DFT results

Calculations on Mg4Pd2InGa (P-6m2) with DFT (r2SCAN) yield a C_abs/V of a small sphere in water (400–700 nm) of 17 μm²/μm³ and a C_abs/V of a small sphere in water (700–1350 nm) of 5.4 μm²/μm³.

With DFT (r2SCAN), we obtain for Ca3YAl8 (P3m1) a C_abs/V of a small sphere in water (400–700 nm) of 14 μm²/μm³ and a C_abs/V of a small sphere in water (700–1350 nm) of 5.5 μm²/μm³.

With DFT (r2SCAN), we obtain for tetragonal Zr4FeRh (I422) a C_abs/V of a small sphere in water (400–700 nm) of 15 μm²/μm³ and a C_abs/V of a small sphere in water (700–1350 nm) of 3.8 μm²/μm³.

Calculations on Zr2Ni2Cu2GaAl (P-4m2) with DFT (r2SCAN) yield a C_abs/V of a small sphere in water (400–700 nm) of 12 μm²/μm³ and a C_abs/V of a small sphere in water (700–1350 nm) of 5.6 μm²/μm³.

Calculations on tetragonal HfRuIr6 (P4/mmm) with DFT (r2SCAN) yield a C_abs/V of a small sphere in water (400–700 nm) of 9.5 μm²/μm³ and a C_abs/V of a small sphere in water (700–1350 nm) of 2.9 μm²/μm³.

Calculations on tetragonal La2Pd3Zn4In (P-4m2) with DFT (r2SCAN) yield a C_abs/V of a small sphere in water (400–700 nm) of 24 μm²/μm³ and a C_abs/V of a small sphere in water (700–1350 nm) of 4.5 μm²/μm³.

With DFT (r2SCAN), we obtain for orthorhombic YMg7Cu5 (Imm2) a C_abs/V of a small sphere in water (400–700 nm) of 21 μm²/μm³ and a C_abs/V of a small sphere in water (700–1350 nm) of 2.6 μm²/μm³.

With DFT (r2SCAN), we obtain for HfTi2 (P-62m) a C_abs/V of a small sphere in water (400–700 nm) of 12 μm²/μm³ and a C_abs/V of a small sphere in water (700–1350 nm) of 3.8 μm²/μm³.

With DFT (r2SCAN), we obtain for tetragonal Nb2Pt9Al (P4/mmm) a C_abs/V of a small sphere in water (400–700 nm) of 7.0 μm²/μm³ and a C_abs/V of a small sphere in water (700–1350 nm) of 3.1 μm²/μm³.

Calculations on orthorhombic Zr2Ir5Sn (Pbam) with DFT (r2SCAN) yield a C_abs/V of a small sphere in water (400–700 nm) of 7.2 μm²/μm³ and a C_abs/V of a small sphere in water (700–1350 nm) of 2.9 μm²/μm³.

Calculations on monoclinic Sr2PtZn (P21/m) with DFT (r2SCAN) yield a C_abs/V of a small sphere in water (400–700 nm) of 30 μm²/μm³ and a C_abs/V of a small sphere in water (700–1350 nm) of 9.6 μm²/μm³.

With DFT (r2SCAN), we obtain for orthorhombic CaAg5In7 (Imm2) a C_abs/V of a small sphere in water (400–700 nm) of 11 μm²/μm³ and a C_abs/V of a small sphere in water (700–1350 nm) of 2.4 μm²/μm³.